Calculated properties

Compound, Symmetry, System, Theory, Energy of defect formation with the Fermi level at the gap centre [eV]
Ba3Te2O9, P6_3/mmc, "C_O, site 6h at 0.86 0.71 0.25, in the growth that favours it most", r2SCAN with HSE06 band edges, 4.37
1T-ZrSe2, P-3m1, "Ta_Zr, in the growth that favours it most", r2SCAN+rVV10 with HSE06 band edges, 0.27